Simulation summary

Calculations on KLiAl$_2$Sb$_2$ in P3m1 with r2SCAN yield a total magnetic moment per atom of 0.00 Bohr magnetons per atom. Calculations on CuMgNi3O5 in C2/m with r2SCAN yield a total magnetic moment per atom of 0.00 Bohr magnetons per atom. With r2SCAN, we obtain for SrCa$_2$H$_4$Te in R3m a total magnetic moment per atom of 0.00 Bohr magnetons per atom. Calculations on K$_2$PdO$_2$ in Immm with PBE yield a total magnetic moment per atom of 0.00 Bohr magnetons per atom. With r2SCAN+D4, we obtain for LiOH·2H$_2$O in P4mm a total magnetic moment per atom of 0.00 Bohr magnetons per atom. With r2SCAN, we obtain for Zn$_4$Ga$_4$Mo$_3$O$_{16}$ in P6$_3$mc a total magnetic moment per atom of 0.00 Bohr magnetons per atom. With r2SCAN+U+rVV10, we obtain for SrCrCl$_4$ in I4/mcm a total magnetic moment per atom of 0.00 Bohr magnetons per atom. With r2SCAN, we obtain for YCoAl4 in Pmma a total magnetic moment per atom of 0.00 Bohr magnetons per atom. With PBE, we obtain for Sc$_2$Hf$_5$O$_{13}$ in P1 a total magnetic moment per atom of 0.00 Bohr magnetons per atom. With BEEF-vdW, we obtain for Hf$_2$CH in P3m1 a total magnetic moment per atom of 0.00 Bohr magnetons per atom. With r2SCAN, we obtain for LuIrB4 in Cmmm a total magnetic moment per atom of 0.00 Bohr magnetons per atom. With r2SCAN+rVV10, we obtain for Tl$_2$Ag$_2$HfSe$_4$ in C222 a total magnetic moment per atom of 0.00 Bohr magnetons per atom. Calculations on PdGa$_2$I$_8$ in C2/m with rev-vdW-DF2 yield a total magnetic moment per atom of 0.00 Bohr magnetons per atom. Calculations on LiIn$_3$P$_2$S$_2$ in P$\bar{4}$m2 with r2SCAN+rVV10 yield a total magnetic moment per atom of 0.00 Bohr magnetons per atom. With r2SCAN, we obtain for V$_2$WSi in Ama2 a total magnetic moment per atom of 0.00 Bohr magnetons per atom. With r2SCAN, we obtain for KTaSe3 in R3m a total magnetic moment per atom of 0.00 Bohr magnetons per atom.